{"compound": "Sn₃AlBa₂", "space_group": "Cm, No. 8", "method": "r2SCAN meta-GGA", "energy above hull (E_hull) [meV/atom]": 37, "E_coh per atom [eV atom⁻¹]": 3.51, "total DOS at the Fermi energy [per eV per atom]": 0.44, "bare Sommerfeld coefficient [mJ/(mol K²)]": 6.18, "ρ [g/cm3]": 5.29, "formation enthalpy with spin-orbit coupling [eV atom⁻¹]": -0.605}
{"compound": "PtV₄", "space_group": "R3̄m, No. 166", "method": "PBEsol+DMFT", "electronic specific heat coefficient [mJ/(mol K²)]": 14.690}
{"compound": "Mn₃Fe₇", "space_group": "P3m1, No. 156", "method": "PBEsol+DMFT", "remark": "doubtful: the result may owe much to the strain of another method's geometry", "electronic specific heat coefficient [mJ/(mol K²)]": 43.85}
{"compound": "Ni₄TiZrHfAs₄", "space_group": "Pm, No. 6", "method": "r2SCAN meta-GGA", "energy above hull (E_hull) [meV/atom]": 27, "E_coh per atom [eV atom⁻¹]": 5.05, "total DOS at the Fermi energy [per eV per atom]": 0.23, "bare Sommerfeld coefficient [mJ/(mol K²)]": 5.8, "ρ [g/cm3]": 8.29, "formation enthalpy with spin-orbit coupling [eV atom⁻¹]": -0.792}
{"compound": "Ag₃Nb₄", "space_group": "P6/mmm, No. 191", "method": "PBEsol+DMFT", "electronic specific heat coefficient [mJ/(mol K²)]": 19.012}
{"compound": "PuPdRbTe₃", "space_group": "P2₁/m, No. 11", "method": "r²SCAN+rVV10", "energy above hull (E_hull) [meV/atom]": 103, "E_coh per atom [eV atom⁻¹]": 3.74, "total DOS at the Fermi energy [per eV per atom]": 0.40, "bare Sommerfeld coefficient [mJ/(mol K²)]": 5.58, "ρ [g/cm3]": 6.59, "formation enthalpy with spin-orbit coupling [eV atom⁻¹]": -0.991}
{"compound": "NbC2", "space_group": "P63/mmc", "method": "PBEsol+DMFT", "electronic specific heat coefficient [mJ/(mol K²)]": 2.517}
{"compound": "TaInS₂", "space_group": "P6̄m2, No. 187", "method": "r2SCAN meta-GGA", "vibrational entropy S_vib at T = 50 K [J/(mol K)]": 21.6, "vibrational entropy S_vib at T = 100 K [J/(mol K)]": 50.8, "vibrational entropy S_vib at T = 200 K [J/(mol K)]": 97.6, "vibrational entropy S_vib at T = 298 K [J/(mol K)]": 131.6, "vibrational entropy S_vib at T = 600 K [J/(mol K)]": 197.2, "vibrational entropy S_vib at T = 1000 K [J/(mol K)]": 247.2}
{"compound": "TaRh3Zn2", "space_group": "Cmmm", "method": "r2SCAN meta-GGA", "energy above hull (E_hull) [meV/atom]": 7, "E_coh per atom [eV atom⁻¹]": 5.17, "total DOS at the Fermi energy [per eV per atom]": 0.29, "bare Sommerfeld coefficient [mJ/(mol K²)]": 4.14, "ρ [g/cm3]": 12.11, "formation enthalpy with spin-orbit coupling [eV atom⁻¹]": -0.636}
{"compound": "CuIr₄La₂Si₃", "space_group": "P4̄m2, No. 115", "method": "r2SCAN meta-GGA", "energy above hull (E_hull) [meV/atom]": 41, "E_coh per atom [eV atom⁻¹]": 6.38, "total DOS at the Fermi energy [per eV per atom]": 0.53, "bare Sommerfeld coefficient [mJ/(mol K²)]": 12.5, "ρ [g/cm3]": 11.28, "formation enthalpy with spin-orbit coupling [eV atom⁻¹]": -0.939}
{"compound": "spinel cobalt(II,III) oxide (Co3O4)", "method": "r²SCAN+U", "vibrational entropy S_vib at T = 50 K [J/(mol K)]": 2.8, "vibrational entropy S_vib at T = 100 K [J/(mol K)]": 14.7, "vibrational entropy S_vib at T = 200 K [J/(mol K)]": 53.9, "vibrational entropy S_vib at T = 298 K [J/(mol K)]": 94.5, "vibrational entropy S_vib at T = 600 K [J/(mol K)]": 193.9, "vibrational entropy S_vib at T = 1000 K [J/(mol K)]": 277.2, "observed": "standard entropy 114.3 J/(mol K) (cubic, 298 K)"}
{"compound": "CoNiTa₄", "space_group": "I422, No. 97", "system": "+1.5% uniaxial strain along [001]", "method": "PBEsol+DMFT", "electronic specific heat coefficient [mJ/(mol K²)]": 14.958}